{"formula": "Ho2FeC4", "sg": "Ibam, no. 72", "xc": "r²SCAN", "PDOS(E_F) of holmium 5d orbitals per eV per atom of Ho": 0.025, "PDOS(E_F) of iron 3d orbitals per eV per atom of Fe": 0.083, "PDOS(E_F) of carbon 2p orbitals per eV per atom of C": 0.017}
{"formula": "Mg2Rh3Sn", "sg": "P-3m1", "xc": "r²SCAN", "PDOS(E_F) of rhodium 4d orbitals per eV per atom of Rh": 0.34, "PDOS(E_F) of tin 5s orbitals per eV per atom of Sn": 0.030, "PDOS(E_F) of tin 5p orbitals per eV per atom of Sn": 0.13}
{"formula": "MgCoRh2N", "sg": "P4/mmm, no. 123", "xc": "r²SCAN", "PDOS(E_F) of cobalt 3d orbitals per eV per atom of Co": 0.49, "PDOS(E_F) of rhodium 4d orbitals per eV per atom of Rh": 0.90, "PDOS(E_F) of nitrogen 2p orbitals per eV per atom of N": 0.25}
{"formula": "Ba3PdIn", "sg": "C2/m, no. 12", "xc": "r²SCAN", "PDOS(E_F) of barium 5d orbitals per eV per atom of Ba": 0.53, "PDOS(E_F) of palladium 4d orbitals per eV per atom of Pd": 0.057, "PDOS(E_F) of indium 5s orbitals per eV per atom of In": 0.029, "PDOS(E_F) of indium 5p orbitals per eV per atom of In": 0.78}
{"formula": "Sc4Nb2N3S3", "sg": "C2/c, no. 15", "xc": "r²SCAN", "PDOS(E_F) of scandium 3d orbitals per eV per atom of Sc": 0.40, "PDOS(E_F) of niobium 4d orbitals per eV per atom of Nb": 0.84, "PDOS(E_F) of nitrogen 2p orbitals per eV per atom of N": 0.067, "PDOS(E_F) of sulfur 3p orbitals per eV per atom of S": 0.044}
{"formula": "CaCoRu2B2", "sg": "Cmmm, no. 65", "xc": "r²SCAN", "PDOS(E_F) of calcium 3d orbitals per eV per atom of Ca": 0.14, "PDOS(E_F) of cobalt 3d orbitals per eV per atom of Co": 0.86, "PDOS(E_F) of ruthenium 4d orbitals per eV per atom of Ru": 0.73, "PDOS(E_F) of boron 2p orbitals per eV per atom of B": 0.14}
{"formula": "ZrTi2Ru3", "sg": "P4/mmm, no. 123", "xc": "r²SCAN", "PDOS(E_F) of zirconium 4d orbitals per eV per atom of Zr": 0.25, "PDOS(E_F) of titanium 3d orbitals per eV per atom of Ti": 0.25, "PDOS(E_F) of ruthenium 4d orbitals per eV per atom of Ru": 0.13}
{"formula": "Y2Fe17N3", "sg": "P63/mmc, no. 194", "xc": "r²SCAN", "PDOS(E_F) of yttrium 4d orbitals per eV per atom of Y": 0.32, "PDOS(E_F) of iron 3d orbitals per eV per atom of Fe": 0.33, "PDOS(E_F) of nitrogen 2p orbitals per eV per atom of N": 0.27}
{"formula": "NbFe9Al2", "sg": "P4/mmm, no. 123", "xc": "r²SCAN", "PDOS(E_F) of niobium 4d orbitals per eV per atom of Nb": 0.34, "PDOS(E_F) of iron 3d orbitals per eV per atom of Fe": 0.38, "PDOS(E_F) of aluminum 3p orbitals per eV per atom of Al": 0.28}
{"formula": "HfRhPt4", "sg": "C2/m, no. 12", "xc": "r²SCAN", "PDOS(E_F) of hafnium 5d orbitals per eV per atom of Hf": 0.20, "PDOS(E_F) of rhodium 4d orbitals per eV per atom of Rh": 1.49, "PDOS(E_F) of platinum 5d orbitals per eV per atom of Pt": 0.58}
{"formula": "MnRhAsO6", "sg": "P-31c, no. 163", "xc": "r²SCAN+U", "PDOS(E_F) of manganese 3d orbitals per eV per atom of Mn": 0.62, "PDOS(E_F) of rhodium 4d orbitals per eV per atom of Rh": 1.18, "PDOS(E_F) of arsenic 4s orbitals per eV per atom of As": 0.015, "PDOS(E_F) of arsenic 4p orbitals per eV per atom of As": 0.029, "PDOS(E_F) of oxygen 2p orbitals per eV per atom of O": 0.29}
{"formula": "Ca6InAl2", "sg": "Immm, no. 71", "xc": "r²SCAN", "PDOS(E_F) of calcium 3d orbitals per eV per atom of Ca": 0.43, "PDOS(E_F) of indium 5s orbitals per eV per atom of In": 0.007, "PDOS(E_F) of indium 5p orbitals per eV per atom of In": 0.56, "PDOS(E_F) of aluminum 3p orbitals per eV per atom of Al": 0.86}
{"formula": "Cu7As", "sg": "Pmmn", "xc": "r²SCAN+rVV10", "PDOS(E_F) of copper 3d orbitals per eV per atom of Cu": 0.10, "PDOS(E_F) of arsenic 4s orbitals per eV per atom of As": 0.029, "PDOS(E_F) of arsenic 4p orbitals per eV per atom of As": 0.46}
{"formula": "Co3In2S2", "sg": "R-3m", "xc": "r²SCAN", "PDOS(E_F) of cobalt 3d orbitals per eV per atom of Co": 0.11, "PDOS(E_F) of indium 5s orbitals per eV per atom of In": 0.003, "PDOS(E_F) of indium 5p orbitals per eV per atom of In": 0.022, "PDOS(E_F) of sulfur 3p orbitals per eV per atom of S": 0.033}
{"formula": "Ca2ScPt3Ge4", "sg": "P-4m2, no. 115", "xc": "r²SCAN", "PDOS(E_F) of calcium 3d orbitals per eV per atom of Ca": 0.25, "PDOS(E_F) of scandium 3d orbitals per eV per atom of Sc": 0.72, "PDOS(E_F) of platinum 5d orbitals per eV per atom of Pt": 0.34, "PDOS(E_F) of germanium 4s orbitals per eV per atom of Ge": 0.057, "PDOS(E_F) of germanium 4p orbitals per eV per atom of Ge": 0.48}
{"formula": "SrMgRh", "sg": "P-62m, no. 189", "xc": "r²SCAN", "PDOS(E_F) of strontium 4d orbitals per eV per atom of Sr": 0.47, "PDOS(E_F) of rhodium 4d orbitals per eV per atom of Rh": 0.41}
{"formula": "Ca4Pd2PtAg", "sg": "R-3m, no. 166", "xc": "r²SCAN", "PDOS(E_F) of calcium 3d orbitals per eV per atom of Ca": 0.17, "PDOS(E_F) of palladium 4d orbitals per eV per atom of Pd": 0.064, "PDOS(E_F) of platinum 5d orbitals per eV per atom of Pt": 0.082, "PDOS(E_F) of silver 4d orbitals per eV per atom of Ag": 0.020}
{"formula": "La2Ni4RhSi3", "sg": "P-4m2, no. 115", "xc": "r²SCAN", "PDOS(E_F) of lanthanum 5d orbitals per eV per atom of La": 0.60, "PDOS(E_F) of lanthanum 4f orbitals per eV per atom of La": 0.093, "PDOS(E_F) of nickel 3d orbitals per eV per atom of Ni": 0.79, "PDOS(E_F) of rhodium 4d orbitals per eV per atom of Rh": 1.29, "PDOS(E_F) of silicon 3p orbitals per eV per atom of Si": 0.51}
{"formula": "EuHgPb", "sg": "P63mc, no. 186", "xc": "r²SCAN", "PDOS(E_F) of europium 5d orbitals per eV per atom of Eu": 0.18, "PDOS(E_F) of europium 4f orbitals per eV per atom of Eu": 0.080, "PDOS(E_F) of mercury 5d orbitals per eV per atom of Hg": 0.010, "PDOS(E_F) of lead 6s orbitals per eV per atom of Pb": 0.016, "PDOS(E_F) of lead 6p orbitals per eV per atom of Pb": 0.13}
{"formula": "AgAu6Bi", "sg": "P4/mmm, no. 123", "xc": "r²SCAN", "PDOS(E_F) of silver 4d orbitals per eV per atom of Ag": 0.051, "PDOS(E_F) of gold 5d orbitals per eV per atom of Au": 0.086, "PDOS(E_F) of bismuth 6s orbitals per eV per atom of Bi": 0.023, "PDOS(E_F) of bismuth 6p orbitals per eV per atom of Bi": 0.60}
{"formula": "Fr2YbF4", "sg": "I4/mmm, no. 139", "xc": "r²SCAN", "PDOS(E_F) of ytterbium 5d orbitals per eV per atom of Yb": 0.005, "PDOS(E_F) of ytterbium 4f orbitals per eV per atom of Yb": 3.66, "PDOS(E_F) of fluorine 2p orbitals per eV per atom of F": 0.009}
{"formula": "FeCo5Ni12", "sg": "Cmmm, no. 65", "xc": "r²SCAN", "PDOS(E_F) of iron 3d orbitals per eV per atom of Fe": 0.44, "PDOS(E_F) of cobalt 3d orbitals per eV per atom of Co": 0.86, "PDOS(E_F) of nickel 3d orbitals per eV per atom of Ni": 0.65}
{"formula": "La4CoIn", "sg": "C2/m, no. 12", "xc": "r²SCAN", "PDOS(E_F) of lanthanum 5d orbitals per eV per atom of La": 0.83, "PDOS(E_F) of lanthanum 4f orbitals per eV per atom of La": 0.095, "PDOS(E_F) of cobalt 3d orbitals per eV per atom of Co": 0.40, "PDOS(E_F) of indium 5s orbitals per eV per atom of In": 0.025, "PDOS(E_F) of indium 5p orbitals per eV per atom of In": 0.46}
{"formula": "Ca4Au5Si2", "sg": "P2/m, no. 10", "xc": "r²SCAN", "PDOS(E_F) of calcium 3d orbitals per eV per atom of Ca": 0.30, "PDOS(E_F) of gold 5d orbitals per eV per atom of Au": 0.064, "PDOS(E_F) of silicon 3p orbitals per eV per atom of Si": 0.46}